crystal; symmetry; system; functional; remark; result
tetragonal Mo₂CrNiN; P4/mmm; using the Mo₂CrPtN cell parameters; PBEsol; -; "density of states within about 0.2 eV of the Fermi level 1.067 states/eV per atom; spin polarisation near the Fermi level 3.12 %; largest spin moment on one atom 0.829 μB; magnetocrystalline anisotropy (positive for an easy axis) -0.045 meV/atom; magnetocrystalline anisotropy per volume (positive for an easy axis) -0.567 MJ/m³; orbital moment of the most magnetic element -0.012 μB"
rhombohedral MoTiCN; R3m; at 7.5 gigapascals; r2SCAN+SOC; -; density of states within about 0.2 eV of the Fermi level 0.359 states/eV per atom
CsNaMgPb; Ama2; +1.5% uniaxial strain along [001], other dimensions held; HSE06; doubtful: the average over energy may be far from the value at the Fermi level itself, and can even change the other way; density of states within about 0.2 eV of the Fermi level 0.206 states/eV per atom
Ga2AlAs2Sb5; R3m; -; LDA; -; density of states within about 0.2 eV of the Fermi level 0.150 states/eV per atom
PtAu5; Cmmm; (010) surface, 17.9 Å film; r2SCAN+SOC; doubtful: the k-mesh, or the interpolation on it, may be too coarse; density of states within about 0.2 eV of the Fermi level 0.313 states/eV per atom
tetragonal ordered Mo₀.₅W₀.₅Se₃; P4mm; -; WC; doubtful; density of states within about 0.2 eV of the Fermi level 0.314 states/eV per atom
LaRhGa3; I4mm; (100) surface, 8.6 Å film; r2SCAN; -; density of states within about 0.2 eV of the Fermi level 0.550 states/eV per atom
tetragonal HfMgTi₂Sb₂; I4mm; using the HfMgTi₂Bi₂ cell parameters; r2SCAN; doubtful: the average over energy may be far from the value at the Fermi level itself, and can even change the other way; density of states within about 0.2 eV of the Fermi level 0.777 states/eV per atom
(100)-oriented tetragonal LaIrGeN surface; P4/nmm; 10.1 Å thick layer; r2SCAN; -; density of states within about 0.2 eV of the Fermi level 0.335 states/eV per atom
TiHf2Nb3C3; R3; -; r2SCAN+SOC; -; density of states within about 0.2 eV of the Fermi level 0.950 states/eV per atom
cubic Sc₃TiO; Pm3̄m; -; r2SCAN; not the ground state; "density of states within about 0.2 eV of the Fermi level 0.836 states/eV per atom; spin polarisation near the Fermi level -39.40 %"
(100)-oriented tetragonal MoRu₄Al₃ surface; I4/mmm; 8.5 Å thick layer; r2SCAN; -; density of states within about 0.2 eV of the Fermi level 0.660 states/eV per atom
Sc4Ir2Pt; R-3m; -; r2SCAN-L; -; density of states within about 0.2 eV of the Fermi level 0.537 states/eV per atom
cubic MgPt₂Ga; Fm3̄m; -; HSE06; -; "density of states within about 0.2 eV of the Fermi level 0.357 states/eV per atom; mean Fermi velocity 9.833 10⁵ m/s"
trigonal ZrSn₂Se₄Te₂; P3m1; -; rVV10; -; density of states within about 0.2 eV of the Fermi level 0.238 states/eV per atom
tetragonal Au₃SnSb₂; I4/mmm; -; HISS; -; density of states within about 0.2 eV of the Fermi level 0.322 states/eV per atom